Computed values

Crystal & Space group & Method & Result \\
\hline
fischesserite AuAg3Se2 & - & HSE06 hybrid DFT & magnetic moment per atom 0.00 Bohr magnetons per atom \\
Au6PtBa12 & R-3 & r2SCAN meta-GGA & ρλ product along the least favorable axis 56.6 ×10⁻¹⁶ Ω m² \\